crystal	symmetry	functional	result
MgCu2-type SrAl2	Fd-3m	r2SCAN	rms Fermi velocity 0.76 ×10⁶ m/s; ω_log 20 meV; Allen–Dynes root-mean-square phonon frequency ω_2 22 meV; product λ⟨ω²⟩ of electron-phonon coupling strength and mean-square phonon energy 220 meV²; median phonon energy weighted by α²F(ω)/ω 24 meV; energy of the highest-frequency phonon mode 36 meV
YAu2Si2	I4/mmm	PBEsol + SOC	rms Fermi velocity 0.77 ×10⁶ m/s; ω_log 13 meV; Allen–Dynes root-mean-square phonon frequency ω_2 20 meV; product λ⟨ω²⟩ of electron-phonon coupling strength and mean-square phonon energy 150 meV²; median phonon energy weighted by α²F(ω)/ω 12 meV; energy of the highest-frequency phonon mode 60 meV
SrYRh4	F-43m	r2SCAN	rms Fermi velocity 0.47 ×10⁶ m/s; ω_log 14 meV; Allen–Dynes root-mean-square phonon frequency ω_2 16 meV; product λ⟨ω²⟩ of electron-phonon coupling strength and mean-square phonon energy 100 meV²; median phonon energy weighted by α²F(ω)/ω 14 meV; energy of the highest-frequency phonon mode 30 meV
ZrTa2Al4	I4/mmm	PBEsol + SOC	rms Fermi velocity 0.32 ×10⁶ m/s; Fermi-level density of states g(E_F) summed over spin 0.20 per eV per atom; Eliashberg coupling constant λ 0.14; electron–phonon transport coupling constant λ_tr 0.14; phonon energy at 50% of the integrated transport EPC strength λ_tr 15 meV; phonon energy ħω below which 50% of the resistivity ρ(77 K) arises 14 meV
Y3RhAu2In3	P-62m	PBEsol + SOC	rms Fermi velocity 0.39 ×10⁶ m/s; ω_log 8.5 meV; Allen–Dynes root-mean-square phonon frequency ω_2 12 meV; product λ⟨ω²⟩ of electron-phonon coupling strength and mean-square phonon energy 67 meV²; median phonon energy weighted by α²F(ω)/ω 9.5 meV; energy of the highest-frequency phonon mode 25 meV
Ca3Rh2Ga3	Pnma	PBEsol	rms Fermi velocity 0.24 ×10⁶ m/s; ω_log 10 meV; Allen–Dynes root-mean-square phonon frequency ω_2 14 meV; product λ⟨ω²⟩ of electron-phonon coupling strength and mean-square phonon energy 81 meV²; median phonon energy weighted by α²F(ω)/ω 11 meV; energy of the highest-frequency phonon mode 30 meV
PrNi2B2C	I4/mmm	r2SCAN	rms Fermi velocity 0.52 ×10⁶ m/s; ω_log 25 meV; Allen–Dynes root-mean-square phonon frequency ω_2 41 meV; product λ⟨ω²⟩ of electron-phonon coupling strength and mean-square phonon energy 570 meV²; median phonon energy weighted by α²F(ω)/ω 22 meV; energy of the highest-frequency phonon mode 160 meV
Zr6C3O2	C2/m	r2SCAN	rms Fermi velocity 0.49 ×10⁶ m/s; ω_log 32 meV; Allen–Dynes root-mean-square phonon frequency ω_2 41 meV; product λ⟨ω²⟩ of electron-phonon coupling strength and mean-square phonon energy 590 meV²; median phonon energy weighted by α²F(ω)/ω 28 meV; energy of the highest-frequency phonon mode 77 meV